MoCrSi4 in P4/mmm by r2SCAN meta-GGA → formation energy -0.35 eV/atom
BiSBr in P21/m, sheet, 3 layers by PET-OMat-S+D3(BJ) (machine-learned potential) → cleavage energy 0.24 J/m2
crystalline MgMo deposited on a-ZrO2 by r2SCAN with HSE06 band edges (remark: a learned potential made the glass; doubtful) → hole barrier 4.238 eV
Ba2LaPaAs4 in P2/m by r2SCAN shifted to the HSE06 gap with spin–orbit coupling → refractive index at long wavelengths 3.54, electronic permittivity 12.5, refractive index at 589 nm 3.28, birefringence at long wavelengths 0.223, birefringence at 589 nm 0.133, onset of direct absorption at 1 per μm 0.74 eV
LuAlO3 in Imma by r2SCAN meta-GGA → hole mass (along a) 0.90 m_e, hole mass (along c) 2.9 m_e, hole mass (along b) 6.2 m_e
ZnPbP14 in Pnma by r2SCAN meta-GGA → formation energy -0.11 eV/atom
SrEuVO2Br2 in I4mm by r2SCAN+U → field gradient Vzz (O) 1.59 ×10²¹ V/m², field gradient's asymmetry (O) 0.42, quadrupole coupling size (O) 0.982 MHz, highest NQR line (O) 0.285 MHz
GeSi2O6 in C2/c, mobile electrons by r2SCAN with spin–orbit coupling → Seebeck coefficient at 300 K (doping 1e+18 per cm³) -417 μV/K, Seebeck coefficient at 300 K (doping 1e+19 per cm³) -226 μV/K, Seebeck coefficient at 300 K (doping 1e+20 per cm³) -75 μV/K
LaCu2Zn10 in Fmmm by r2SCAN meta-GGA → formation energy -0.22 eV/atom
Hf3TiO8 in I-42m, (112) surface, ending in 2 O over O and, on the other side, ending in O over O and 2 O by r2SCAN meta-GGA → mean surface energy 1.43 J/m², filled surface states above valence top 0.52 eV, empty surface states below conduction bottom 0.20 eV, mean tensile surface stress averaged over directions 4.3 N/m
Pb2ZrTiO6 in R3m, substitutional As impurity at the O site, 9b (0.18, 0.82, 0.8) by HSE06 hybrid DFT (remark: further charges may be stable) → transition level above valence band (+3/-1) 2.20 eV, transition level below conduction band (+3/-1) 1.70 eV
Zn3Ga2Se6 in R3 by r2SCAN meta-GGA (remark: signs depend on the cell's orientation) → piezoelectric strain coefficient (d11) 0.7 pC/N, piezoelectric strain coefficient (d14) 0.9 pC/N, piezoelectric strain coefficient (d15) -2.2 pC/N, piezoelectric strain coefficient (d22) 0.0 pC/N, piezoelectric strain coefficient (d31) -0.7 pC/N, piezoelectric strain coefficient (d33) -0.4 pC/N